crystal; system; theory; remark; result; measured
cubic Ni(111)/rhombohedral MgPSe3(0001) Schottky contact; -; r2SCAN+rVV10 with HSE06 band edges; this method failed a lab check: a barrier's change between two metals on one substrate; "Schottky barrier Φ_n 1.57 eV; Schottky barrier Φ_p 1.43 eV"; -
trigonal Sb2Te(0001)/cubic ZnS(110) Schottky contact; -; r2SCAN+rVV10 with HSE06 band edges; this method failed a lab check: a barrier's change between two metals on one substrate; "Schottky barrier Φ_n 1.57 eV; Schottky barrier Φ_p 1.84 eV"; -
a-Ga2Si2O7/GaN; -; r2SCAN with hybrid band edges; "a learned potential made the glass; this method failed a lab check: barrier for electrons"; conduction band discontinuity (insulator relative to the semiconductor) 2.22 eV; -
hexagonal YSi2(10-11)/cubic Si(110) Schottky contact; -; r2SCAN+rVV10 with HSE06 band edges; this method failed a lab check: a barrier's change between two metals on one substrate; "Schottky barrier Φ_n 0.626 eV; Schottky barrier Φ_p 0.489 eV"; YSi2 on Si: Schottky barrier for electrons = 0.39 eV (n-type Si)
cubic Au(100)/cubic GaN(100) Schottky contact; -; r2SCAN+rVV10 with HSE06 band edges; this method failed a lab check: a barrier's change between two metals on one substrate; "Schottky barrier Φ_n 1.02 eV; Schottky barrier Φ_p 1.99 eV"; "Au on GaN: Schottky barrier for electrons = 1 eV (approximate, clean GaN surface); Au on GaN (α): Schottky barrier for holes = 0.57 eV (p-type)"
W(100) (Im-3m)/monoclinic InNbO4(010) Schottky contact; -; r2SCAN+rVV10 with HSE06 band edges; this method failed a lab check: a barrier's change between two metals on one substrate; "Schottky barrier Φ_n 0.58 eV; Schottky barrier Φ_p 4.29 eV"; -
K contact to CdS(0001); -; r2SCAN with HSE06 band edges; "this method failed a lab check: a barrier's change between two contacts on one III–V crystal; this method failed a lab check: a barrier's change between two nitrides or other such compounds on Si or Ge"; "Schottky barrier Φ_n -0.133 eV; Schottky barrier Φ_p 2.30 eV"; -
HfZn2 contact to ZnSe(110); -; r2SCAN with HSE06 band edges; this method failed its lab check; "Schottky barrier Φ_n 0.33 eV; Schottky barrier Φ_p 1.96 eV"; -
ScAg contact to Si(110); -; r2SCAN with HSE06 band edges; this method failed its lab check; "Schottky barrier Φ_n 0.22 eV; Schottky barrier Φ_p 0.90 eV"; -
Si→N substitution at the PtSi(110)/Si(111) junction interface; 1.3×10¹⁴ per cm²; r²SCAN; "another sort of site lies lower; an idealized interface; this method failed its lab check"; "n-type Schottky barrier height 0.59 eV; Schottky barrier height for holes 0.18 eV"; -
Cu(001) on TiO2(110) (brookite structure); -; r2SCAN+rVV10 with HSE06 band edges; -; Schottky barrier Φ_n 0.38 eV; -
cubic Cu(100)/tetragonal HfO2(001) Schottky contact; -; r2SCAN+rVV10 with HSE06 band edges; this method failed a lab check: a barrier's change between two metals on one substrate; "Schottky barrier Φ_n 1.55 eV; Schottky barrier Φ_p 4.76 eV"; -
Mo3Os contact to Si(001); -; r2SCAN with HSE06 band edges; this method failed its lab check; "Schottky barrier Φ_n 0.64 eV; Schottky barrier Φ_p 0.47 eV"; -
rhombohedral LaCuO3(10-14)/orthorhombic YCrO3(001) Schottky contact; -; r2SCAN+rVV10 with HSE06 band edges; this method failed a lab check: a barrier's change between two metals on one substrate; "Schottky barrier Φ_n 3.13 eV; Schottky barrier Φ_p 1.31 eV"; -
monoclinic Co2Al9(001)/cubic Cu2O(110) Schottky contact, lattice match 3; -; r2SCAN+rVV10 with HSE06 band edges; this method failed a lab check: a barrier's change between two metals on one substrate; "Schottky barrier Φ_n 0.700 eV; Schottky barrier Φ_p 1.25 eV"; -
ScGe contact to AlGaSb2(001); -; r2SCAN with HSE06 band edges; this method failed its lab check; "Schottky barrier Φ_n 0.33 eV; Schottky barrier Φ_p 0.51 eV"; -